First-principles data

Crystal	Space group	System	Functional	Surface electron affinity [eV]
zinc manganese oxide (ZnMn₃O₇)	R-3, No. 148	(0001) surface plane, terminated by Zn over 7 O, from the bulk band edges	HSE06	5.1
CuGaSiSe₄(110) surface	I-4, No. 82	terminated by SiSe₂ over CuGaSe₂, from the bulk band edges	HSE06	3.6
TeSeO	P21/m	(001) surface, ending in Se over Te, from the bulk band edges	r2SCAN+rVV10	4.5
rubidium tetrabromozincate(001) surface	P2₁/c, No. 14	terminated by Br over Rb, from the bulk band edges	r2SCAN+rVV10	2.0
InPS4	I-4	(112) surface, ending in S over InP, from the bulk band edges	r2SCAN	3.6
CsNaMoO₄·2H₂O(001) surface	P2₁2₁2₁, No. 19	terminated by Na over O, from the bulk band edges	HSE06	1.1
ZnAlAsSe(11-20) surface	R3m, No. 160	film thickness 6.0 Å	r2SCAN	4.4
manganese(IV) selenite(001) surface	P2₁/c, No. 14	terminated by half a plane of Mn over O, from the bulk band edges	HSE06	5.9
tin zinc oxide (Sn₂ZnO₃)	Pmn2₁, No. 31	two-dimensional (2D) nanosheet, 2-layer slab	HLE16	3.3
Ba2Bi2O2Te3	C2/m	(010) surface, 8.7 Å film	r2SCAN+D3(BJ)	3.0
Na3Ca3GaP4	P63mc	(10-10) surface, ending in Ca over 2 Na, from the bulk band edges	HSE06	1.2
anti-Ruddlesden-Popper Ca4Sb2O	I4/mmm	(110) surface, ending in half a plane of Ca over Ca2Sb2O, from the bulk band edges	HSE06	1.2